DFT results

diantimony trisulfide (R3̄c), at p = 1 GPa
functional: PBEsol
remark: doubtful: it relaxed to a cell whose proportions differ from the given one's by over 8%
harmonic average of the effective mass of holes over crystal directions: 0.230 m_0
50th-percentile optical transition energy: 2.646 eV

CaH₄O₂BrCl (Cm)
functional: PBEsol
harmonic average of the effective mass of holes over crystal directions: 1.710 m_0

MgPb₄SSe₄ (R3m)
functional: PBEsol
harmonic average of the effective mass of holes over crystal directions: 0.704 m_0

Ag2SiSe2Te (Cmc21)
functional: LDA
harmonic average of the effective mass of holes over crystal directions: 0.503 m_0

NaHgBiBr₃Cl₃ (P1)
functional: SOGGA
harmonic average of the effective mass of holes over crystal directions: 2.002 m_0

HgZn₇S₇Se (P3m1)
functional: PBEsol+D3(BJ)
harmonic average of the effective mass of holes over crystal directions: 0.297 m_0

CuBGeS4 (I-4)
functional: HSE06
remark: doubtful
harmonic average of the effective mass of holes over crystal directions: 0.799 m_0

CCl₃F₃Sn (C2/m)
functional: BEEF-vdW
remark: doubtful
harmonic average of the effective mass of holes over crystal directions: 4.124 m_0